Computed values

Task: estimate the PBEsol result for VPtSi (F-43m).
Answer: volume of the unit cell (12 atoms) 192.0 Å³

Task: estimate the LDA result for In3PAs2 (P3m1).
Answer: volume of the unit cell (Z = 2) 320.7 Å³ and volume per atom 26.72 Å³

Task: estimate the PBE result for rock-salt NaBr (Fm-3m).
Answer: volume of the conventional unit cell 218.4 Å³ and number of atoms in the cell 8

Task: estimate the r²SCAN+U result for Fe2TiO5 (Pm).
Answer: unit cell volume 235.5 Å³ and number of formula units Z 2